| Crystal | Symmetry | Functional | Result |
|---|---|---|---|
| Ti2SiGe | P2/m | PET-OMat-S (machine-learned potential) | cell volume (4 atoms) 61.75 Å³ |
| RhCo | R-3m | PBEsol | cell volume (hexagonal axes) 73.22 Å³; number of atoms in the cell 6; volume per atom 12.20 Å³ |
| BaCdAu2Ga | I-4m2 | PBEsol | cell volume (10 atoms) 238.2 Å³ |
| fluorite-type SiO2 | Fm-3m | PBE | cell volume 96.95 Å³; number of formula units Z 4 |
| AuAlF4 | Cmmm | SevenNet-0+D3(BJ) (machine-learned potential) | cell volume 171.8 Å³; number of atoms in the cell 12 |
| potassium telluride (K2Te) | Fm-3m | r2SCAN | cell volume (12 atoms) 547.8 Å³ |
| Cu2NiTiO4 | Pbcm | r2SCAN+U | cell volume (Z = 4) 358.4 Å³ |
| BeGeAs2 | I-42d | MS2 | cell volume 315.2 Å³; number of formula units Z 4 |
| SrVF6 | R-3m | PBEsol | cell volume (hexagonal axes) 302.2 Å³; number of formula units Z 3 |
| Ti3InN | Cmmm | PBEsol | cell volume (Z = 4) 298.3 Å³ |
| BaSrCdF6 | Imm2 | r2SCAN | cell volume 291.5 Å³; number of formula units Z 2; volume per atom 16.20 Å³ |
| IrMn | P4/mmm | MACE-MPA-0 (machine-learned potential) | cell volume 27.30 Å³; number of atoms in the cell 2 |
| HgTl2C2 | P-3m1 | rev-vdW-DF2 | cell volume 94.05 Å³; number of formula units Z 1 |
| Ta5Hg | P4/mmm | rev-vdW-DF2 | cell volume (Z = 1) 111.6 Å³ |
| CrNb10VAsTe15 | Pm | r2SCAN | cell volume 679.0 Å³; number of formula units Z 1; volume per atom 24.25 Å³ |
| C3H5Cl5NNb | Pna2_1 | PET-MAD-S 1.6+D3(BJ) (machine-learned potential) | cell volume 1045 Å³; number of atoms in the cell 60 |
| SrPdAu4 | P-6m2 | PET-OMat-S (machine-learned potential) | cell volume 127.3 Å³; number of formula units Z 1; volume per atom 21.22 Å³ |
| CdPb3S2SeTe | I4mm | PET-MAD-S 1.6 (machine-learned potential) | cell volume (32 atoms) 925.7 Å³ |
| AlB5N6 | P-6m2 | SevenNet-l3i5+D3(BJ) (machine-learned potential) | cell volume (12 atoms) 133.1 Å³ |
| TiVIn | I4mm | PBEsol | cell volume 100.2 Å³; number of formula units Z 2 |
| Zn4SeS3 | I-42m | r2SCAN | cell volume 325.1 Å³; number of formula units Z 2 |
| indium monosulfide (InS) | Pnnm | r2SCAN50 | cell volume 197.6 Å³; number of formula units Z 4; volume per atom 24.70 Å³ |
| YCo2Si2 | I4/mmm | PET-OMAD-S (machine-learned potential) | cell volume (10 atoms) 141.9 Å³; volume per atom 14.19 Å³ |
| Y3MgZnGa | Cm | PBEsol | cell volume 277.0 Å³; number of atoms in the cell 12 |